DFT results

Cu2InGaS4 in I-42m / the Wannier-Mott model (on r²SCAN's masses and permittivity) / exciton Bohr radius (Wannier-Mott model): 44.8 Å / Eb (Wannier-Mott): 0.020 eV
LiSbSe₂ in Fdd2 / the Wannier-Mott model (on r²SCAN's masses and permittivity) / exciton Bohr radius (Wannier-Mott model): 80.3 Å / Eb (Wannier-Mott): 0.006 eV
Cd₃AsCl₃ in P3̄m1 / the Wannier-Mott model (on r²SCAN's masses and permittivity) / exciton Bohr radius (Wannier-Mott model): 10.4 Å / Eb (Wannier-Mott): 0.149 eV
CdHTeF in P6cc / the Wannier-Mott model (on r²SCAN's masses and permittivity) / exciton Bohr radius (Wannier-Mott model): 35.9 Å / Eb (Wannier-Mott): 0.033 eV
Li2TlAlS4 in Pmn21 / the Wannier-Mott model (on r²SCAN's masses and permittivity) / exciton Bohr radius (Wannier-Mott model): 9.5 Å / Eb (Wannier-Mott): 0.154 eV
Tl4HSCl3 in R3m / the Wannier-Mott model (on r²SCAN's masses and permittivity) / exciton Bohr radius (Wannier-Mott model): 7.8 Å / Eb (Wannier-Mott): 0.172 eV
RaThN2 in P63/mmc / the Wannier-Mott model (on r²SCAN's masses and permittivity) / exciton Bohr radius (Wannier-Mott model): 15.8 Å / Eb (Wannier-Mott): 0.056 eV
Ga₁₁P₉Se₂S in I2₁2₁2₁ / the Wannier-Mott model (on r²SCAN's masses and permittivity) / exciton Bohr radius (Wannier-Mott model): 31.1 Å / Eb (Wannier-Mott): 0.027 eV
K₂PdTe₂ in Immm / the Wannier-Mott model (on r²SCAN's masses and permittivity) / exciton Bohr radius (Wannier-Mott model): 7.2 Å / Eb (Wannier-Mott): 0.155 eV
Zr₂NbO₂N₃ in Cmcm / the Wannier-Mott model (on r²SCAN's masses and permittivity) / exciton Bohr radius (Wannier-Mott model): 11.2 Å / Eb (Wannier-Mott): 0.093 eV
CdGeN2 in I-42d / the Wannier-Mott model (on r²SCAN's masses and permittivity) / exciton Bohr radius (Wannier-Mott model): 33.4 Å / Eb (Wannier-Mott): 0.034 eV